First-principles data

HSE06 + SOC gives hole transport in layered perovskite RbLaNb₂O₇ in Imma (remark: The holes are so heavy that they may hop rather than move in bands, which the calculation assumes) a maximum power factor per unit relaxation time (PF/τ) at 300 K of 9.1 ×10¹⁰ W/(m K² s), a maximum power factor per unit relaxation time (PF/τ) at 600 K of 14 ×10¹⁰ W/(m K² s) and a maximum power factor per unit relaxation time (PF/τ) at 900 K of 18 ×10¹⁰ W/(m K² s). HSE06 + SOC predicts that electrons in beta-PbO2 in P42/mnm has a maximum power factor per unit relaxation time (PF/τ) at 300 K of 1.4 ×10¹⁰ W/(m K² s), a maximum power factor per unit relaxation time (PF/τ) at 600 K of 3.1 ×10¹⁰ W/(m K² s) and a maximum power factor per unit relaxation time (PF/τ) at 900 K of 5.7 ×10¹⁰ W/(m K² s). r2SCAN + SOC gives electrons in the conduction band of CaThBr₆ in Pmma (remark: The electrons are so heavy that they may hop rather than move in bands, which the calculation assumes) a maximum power factor per unit relaxation time (PF/τ) at 300 K of 2.4 ×10¹⁰ W/(m K² s), a maximum power factor per unit relaxation time (PF/τ) at 600 K of 1.8 ×10¹⁰ W/(m K² s) and a maximum power factor per unit relaxation time (PF/τ) at 900 K of 1.7 ×10¹⁰ W/(m K² s). r2SCAN + SOC predicts that holes in BaSrBi2O6 in P21 (remark: The undoped crystal's own electrons and holes change the coefficient by 10 μV/K or more up to 10¹⁸ per cm³ at 600 K and up to 10¹⁹ at 900 K, and the second set's often at heavier doping and lower temperature too. Those values, of which some even have their sign reversed, hang on the gap, and on giving electrons and holes the same relaxation time. r2SCAN usually makes a gap too narrow. HSE06 gives these bands a gap of 1.00 eV) has a maximum power factor per unit relaxation time (PF/τ) at 300 K of 21 ×10¹⁰ W/(m K² s), a maximum power factor per unit relaxation time (PF/τ) at 600 K of 43 ×10¹⁰ W/(m K² s) and a maximum power factor per unit relaxation time (PF/τ) at 900 K of 56 ×10¹⁰ W/(m K² s). HSE06 + SOC predicts that hole transport in MgBeSe₂ in I4̄2d has a maximum power factor per unit relaxation time (PF/τ) at 300 K of 8.6 ×10¹⁰ W/(m K² s), a maximum power factor per unit relaxation time (PF/τ) at 600 K of 27 ×10¹⁰ W/(m K² s) and a maximum power factor per unit relaxation time (PF/τ) at 900 K of 47 ×10¹⁰ W/(m K² s). r2SCAN + SOC gives electrons in the conduction band of HfZnPN in R3̄m (remark: The undoped crystal's own electrons and holes change the coefficient by 10 μV/K or more up to 10¹⁹ per cm³ at 600 K and up to 10²⁰ at 900 K, and the second set's often at heavier doping and lower temperature too. Those values, of which some even have their sign reversed, hang on the gap, and on giving electrons and holes the same relaxation time. r2SCAN usually makes a gap too narrow. HSE06 gives these bands a gap of 0.78 eV) a maximum power factor per unit relaxation time (PF/τ) at 300 K of 14 ×10¹⁰ W/(m K² s), a maximum power factor per unit relaxation time (PF/τ) at 600 K of 28 ×10¹⁰ W/(m K² s) and a maximum power factor per unit relaxation time (PF/τ) at 900 K of 40 ×10¹⁰ W/(m K² s). HSE06 + SOC gives electrons in the conduction band of AgAlSiTe₄ in I4̄ a peak relaxation-time-normalized power factor at 600 K with S at least 100 μV K⁻¹ in absolute value of 7.6 ×10¹⁰ W/(m K² s) and a peak relaxation-time-normalized power factor at 900 K with S at least 100 μV K⁻¹ in absolute value of 15 ×10¹⁰ W/(m K² s). HSE06 + SOC predicts that electrons in the conduction band of CsK₂PdF₅ in P4/mbm (remark: The electrons are so heavy that they may hop rather than move in bands, which the calculation assumes) has a maximum power factor per unit relaxation time (PF/τ) at 300 K of 5.8 ×10¹⁰ W/(m K² s), a maximum power factor per unit relaxation time (PF/τ) at 600 K of 3.6 ×10¹⁰ W/(m K² s) and a maximum power factor per unit relaxation time (PF/τ) at 900 K of 2.5 ×10¹⁰ W/(m K² s). r2SCAN + SOC predicts that electrons in the conduction band of Mo₃Se₄S₂ in P3m1 (remark: The undoped crystal's own electrons and holes change the coefficient by 10 μV/K or more up to 10¹⁸ per cm³ at 600 K and up to 10¹⁹ at 900 K, and the second set's often at heavier doping and lower temperature too. Those values hang on the gap, and on giving electrons and holes the same relaxation time. r2SCAN usually makes a gap too narrow. HSE06 gives these bands a gap of 0.83 eV) has a maximum power factor per unit relaxation time (PF/τ) at 300 K of 5.6 ×10¹⁰ W/(m K² s), a maximum power factor per unit relaxation time (PF/τ) at 600 K of 10 ×10¹⁰ W/(m K² s) and a maximum power factor per unit relaxation time (PF/τ) at 900 K of 14 ×10¹⁰ W/(m K² s). r2SCAN + SOC predicts that hole transport in BaPt in P6₃/mmc (remark: The undoped crystal's own electrons and holes change the coefficient by 10 μV/K or more up to 10²¹ per cm³ at 300 K, up to 10²¹ at 600 K and up to 10²¹ at 900 K, and the second set's often at heavier doping and lower temperature too. Those values, of which some even have their sign reversed, hang on the overlap, and on giving electrons and holes the same relaxation time. HSE06 gives these bands no gap) has a maximum power factor per unit relaxation time (PF/τ) at 300 K of 2.5 ×10¹⁰ W/(m K² s), a maximum power factor per unit relaxation time (PF/τ) at 600 K of 7.8 ×10¹⁰ W/(m K² s) and a maximum power factor per unit relaxation time (PF/τ) at 900 K of 8.9 ×10¹⁰ W/(m K² s). HSE06 gives electrons in the conduction band of HoAgTe₂ in P4̄2₁m a peak relaxation-time-normalized power factor at 300 K with S at least 100 μV K⁻¹ in absolute value of 8.8 ×10¹⁰ W/(m K² s) and a peak relaxation-time-normalized power factor at 600 K with S at least 100 μV K⁻¹ in absolute value of 33 ×10¹⁰ W/(m K² s). r2SCAN + SOC predicts that electrons in AgZn2GaTe4 in I-42m has a peak relaxation-time-normalized power factor at 300 K with S at least 100 μV K⁻¹ in absolute value of 1.2 ×10¹⁰ W/(m K² s). r2SCAN + SOC predicts that electrons in the conduction band of Rb₂SrCr₂O₈ in R3̄m has a maximum power factor per unit relaxation time (PF/τ) at 300 K of 12 ×10¹⁰ W/(m K² s), a maximum power factor per unit relaxation time (PF/τ) at 600 K of 12 ×10¹⁰ W/(m K² s) and a maximum power factor per unit relaxation time (PF/τ) at 900 K of 12 ×10¹⁰ W/(m K² s). r2SCAN + SOC gives electrons in the conduction band of pyrochlore lutetium pyrogermanate a maximum power factor per unit relaxation time (PF/τ) at 300 K of 2.4 ×10¹⁰ W/(m K² s), a maximum power factor per unit relaxation time (PF/τ) at 600 K of 6.5 ×10¹⁰ W/(m K² s) and a maximum power factor per unit relaxation time (PF/τ) at 900 K of 12 ×10¹⁰ W/(m K² s). r2SCAN + SOC predicts that electrons in the conduction band of Ag₂CdGeTe₂Se₂ in Fmm2 (remark: The undoped crystal's own electrons and holes change the coefficient by 10 μV/K or more up to 10¹⁸ per cm³ at 300 K, up to 10¹⁹ at 600 K and up to 10¹⁹ at 900 K, and the second set's often at heavier doping and lower temperature too. Those values hang on the gap, and on giving electrons and holes the same relaxation time. r2SCAN usually makes a gap too narrow. HSE06 gives these bands a gap of 0.41 eV) has a maximum power factor per unit relaxation time (PF/τ) at 300 K of 2.8 ×10¹⁰ W/(m K² s), a maximum power factor per unit relaxation time (PF/τ) at 600 K of 10 ×10¹⁰ W/(m K² s) and a maximum power factor per unit relaxation time (PF/τ) at 900 K of 20 ×10¹⁰ W/(m K² s). r2SCAN + SOC gives electrons in the conduction band of half-Heusler LiAlSi (remark: The undoped crystal's own electrons and holes change the coefficient by 10 μV/K or more up to 10¹⁹ per cm³ at 600 K and up to 10²⁰ at 900 K, and the second set's often at heavier doping and lower temperature too. Those values, of which some even have their sign reversed, hang on the gap, and on giving electrons and holes the same relaxation time. r2SCAN usually makes a gap too narrow. HSE06 gives these bands a gap of 0.47 eV) a peak relaxation-time-normalized power factor at 900 K with S at least 100 μV K⁻¹ in absolute value of 42 ×10¹⁰ W/(m K² s). r2SCAN + SOC gives holes in Ca4BiSbS in I4mm (remark: The undoped crystal's own electrons and holes change the coefficient by 10 μV/K or more up to 10¹⁸ per cm³ at 900 K, and the second set's often at heavier doping and lower temperature too. Those values hang on the gap, and on giving electrons and holes the same relaxation time. r2SCAN usually makes a gap too narrow) a maximum power factor per unit relaxation time (PF/τ) at 300 K of 3.0 ×10¹⁰ W/(m K² s), a maximum power factor per unit relaxation time (PF/τ) at 600 K of 9.6 ×10¹⁰ W/(m K² s) and a maximum power factor per unit relaxation time (PF/τ) at 900 K of 17 ×10¹⁰ W/(m K² s). r2SCAN + SOC gives hole transport in ordered Sr₀.₇₅Ca₀.₂₅F₂ in I4/mmm a maximum power factor per unit relaxation time (PF/τ) at 300 K of 37 ×10¹⁰ W/(m K² s), a maximum power factor per unit relaxation time (PF/τ) at 600 K of 49 ×10¹⁰ W/(m K² s) and a maximum power factor per unit relaxation time (PF/τ) at 900 K of 50 ×10¹⁰ W/(m K² s). r2SCAN + SOC predicts that electrons in the conduction band of BaBiO₂Cl in Cmcm has a maximum power factor per unit relaxation time (PF/τ) at 300 K of 12 ×10¹⁰ W/(m K² s), a maximum power factor per unit relaxation time (PF/τ) at 600 K of 24 ×10¹⁰ W/(m K² s) and a maximum power factor per unit relaxation time (PF/τ) at 900 K of 32 ×10¹⁰ W/(m K² s). HSE06 + SOC predicts that holes in ScVO4 in Cmcm has a maximum power factor per unit relaxation time (PF/τ) at 300 K of 22 ×10¹⁰ W/(m K² s), a maximum power factor per unit relaxation time (PF/τ) at 600 K of 41 ×10¹⁰ W/(m K² s) and a maximum power factor per unit relaxation time (PF/τ) at 900 K of 51 ×10¹⁰ W/(m K² s). r2SCAN + SOC predicts that electrons in TlCu2TaS4 in Ama2 has a maximum power factor per unit relaxation time (PF/τ) at 300 K of 7.1 ×10¹⁰ W/(m K² s), a maximum power factor per unit relaxation time (PF/τ) at 600 K of 16 ×10¹⁰ W/(m K² s) and a maximum power factor per unit relaxation time (PF/τ) at 900 K of 20 ×10¹⁰ W/(m K² s). r2SCAN + SOC predicts that electrons in the conduction band of Sc₂TeS₂ in Immm (remark: The undoped crystal's own electrons and holes change the coefficient by 10 μV/K or more up to 10¹⁸ per cm³ at 900 K, and the second set's often at heavier doping and lower temperature too. Those values hang on the gap, and on giving electrons and holes the same relaxation time. r2SCAN usually makes a gap too narrow. HSE06 gives these bands a gap of 1.43 eV) has a maximum power factor per unit relaxation time (PF/τ) at 300 K of 9.2 ×10¹⁰ W/(m K² s), a maximum power factor per unit relaxation time (PF/τ) at 600 K of 28 ×10¹⁰ W/(m K² s) and a maximum power factor per unit relaxation time (PF/τ) at 900 K of 52 ×10¹⁰ W/(m K² s). HSE06 + SOC predicts that hole transport in sudovikovite (platinum diselenide) has a maximum power factor per unit relaxation time (PF/τ) at 300 K of 4.4 ×10¹⁰ W/(m K² s), a maximum power factor per unit relaxation time (PF/τ) at 600 K of 16 ×10¹⁰ W/(m K² s) and a maximum power factor per unit relaxation time (PF/τ) at 900 K of 31 ×10¹⁰ W/(m K² s). HSE06 + SOC predicts that hole transport in CaMg₂SbAs in P3m1 has a peak relaxation-time-normalized power factor at 300 K with S at least 100 μV K⁻¹ in absolute value of 4.6 ×10¹⁰ W/(m K² s). r2SCAN + SOC predicts that electrons in the conduction band of Ba₂PtH₆ in Cmce has a maximum power factor per unit relaxation time (PF/τ) at 300 K of 16 ×10¹⁰ W/(m K² s), a maximum power factor per unit relaxation time (PF/τ) at 600 K of 50 ×10¹⁰ W/(m K² s) and a maximum power factor per unit relaxation time (PF/τ) at 900 K of 83 ×10¹⁰ W/(m K² s). HSE06 + SOC predicts that holes in MgSb2Se4 in C2/m has a peak relaxation-time-normalized power factor at 300 K with S at least 100 μV K⁻¹ in absolute value of 4.9 ×10¹⁰ W/(m K² s) and a peak relaxation-time-normalized power factor at 600 K with S at least 100 μV K⁻¹ in absolute value of 17 ×10¹⁰ W/(m K² s). HSE06 + SOC gives electrons in the conduction band of BaCdSbF in P4/nmm a maximum power factor per unit relaxation time (PF/τ) at 300 K of 4.4 ×10¹⁰ W/(m K² s), a maximum power factor per unit relaxation time (PF/τ) at 600 K of 10 ×10¹⁰ W/(m K² s) and a maximum power factor per unit relaxation time (PF/τ) at 900 K of 15 ×10¹⁰ W/(m K² s). r2SCAN + SOC predicts that hole transport in LaAuGe in P6₃mc (remark: The undoped crystal's own electrons and holes change the coefficient by 10 μV/K or more up to 10²⁰ per cm³ at 300 K, up to 10²⁰ at 600 K and up to 10²¹ at 900 K, and the second set's often at heavier doping and lower temperature too. Those values, of which some even have their sign reversed, hang on the overlap, and on giving electrons and holes the same relaxation time. r2SCAN can close a real gap) has a maximum power factor per unit relaxation time (PF/τ) at 300 K of 0.95 ×10¹⁰ W/(m K² s) and a maximum power factor per unit relaxation time (PF/τ) at 900 K of 3.5 ×10¹⁰ W/(m K² s). r2SCAN + SOC gives electrons in the conduction band of NiSi₆₄ in P4̄3m (remark: The undoped crystal's own electrons and holes change the coefficient by 10 μV/K or more up to 10¹⁸ per cm³ at 600 K and up to 10¹⁹ at 900 K, and the second set's often at heavier doping and lower temperature too. Those values hang on the gap, and on giving electrons and holes the same relaxation time. HSE06 gives these bands a gap of 0.98 eV) a maximum power factor per unit relaxation time (PF/τ) at 300 K of 6.9 ×10¹⁰ W/(m K² s), a maximum power factor per unit relaxation time (PF/τ) at 600 K of 19 ×10¹⁰ W/(m K² s) and a maximum power factor per unit relaxation time (PF/τ) at 900 K of 38 ×10¹⁰ W/(m K² s). r2SCAN + SOC predicts that electrons in TiRuIrGa in F-43m (remark: The undoped crystal's own electrons and holes change the coefficient by 10 μV/K or more up to 10²⁰ per cm³ at 300 K, up to 10²⁰ at 600 K and up to 10²¹ at 900 K, and the second set's often at heavier doping and lower temperature too. Those values, of which some even have their sign reversed, hang on the gap, and on giving electrons and holes the same relaxation time. HSE06 gives these bands a gap of 0.52 eV) has a maximum power factor per unit relaxation time (PF/τ) at 300 K of 39 ×10¹⁰ W/(m K² s), a maximum power factor per unit relaxation time (PF/τ) at 600 K of 84 ×10¹⁰ W/(m K² s) and a maximum power factor per unit relaxation time (PF/τ) at 900 K of 92 ×10¹⁰ W/(m K² s). HSE06 + SOC predicts that hole transport in davanite (K₂TiSi₆O₁₅) has a maximum power factor per unit relaxation time (PF/τ) at 300 K of 8.9 ×10¹⁰ W/(m K² s), a maximum power factor per unit relaxation time (PF/τ) at 600 K of 10 ×10¹⁰ W/(m K² s) and a maximum power factor per unit relaxation time (PF/τ) at 900 K of 10 ×10¹⁰ W/(m K² s). HSE06 + SOC predicts that hole transport in antimony(III) telluride in C2/m has a maximum power factor per unit relaxation time (PF/τ) at 300 K of 9.3 ×10¹⁰ W/(m K² s), a maximum power factor per unit relaxation time (PF/τ) at 600 K of 24 ×10¹⁰ W/(m K² s) and a maximum power factor per unit relaxation time (PF/τ) at 900 K of 37 ×10¹⁰ W/(m K² s).